Computed values

compound & symmetry & theory & result \\
\hline
tetragonal Ga$_{4}$InCu$_{3}$Ca$_{2}$ & P$\bar{4}$m2, No. 115 & r2SCAN meta-GGA & principal EFG component V$_{zz}$ at the Ca site 1.40 ×10²¹ V/m²; Ca-site field-gradient asymmetry parameter 0.31; absolute value of eQV_zz/h at the calcium nucleus 1.38 MHz; frequency of the uppermost Ca NQR line 0.293 MHz; principal EFG component V$_{zz}$ at the In site -3.88 ×10²¹ V/m²; In-site field-gradient asymmetry parameter 0.00 \\
trigonal Ag1 O6 Rh1 Te1 & No. 163 & r2SCAN meta-GGA & principal EFG component V$_{zz}$ at the Ag site -3.48 ×10²¹ V/m²; Ag-site field-gradient asymmetry parameter 0.74; principal EFG component V$_{zz}$ at the Rh site -7.50 ×10²¹ V/m²; Rh-site field-gradient asymmetry parameter 0.03; principal EFG component V$_{zz}$ at the Te site 6.35 ×10²¹ V/m²; Te-site field-gradient asymmetry parameter 0.38 \\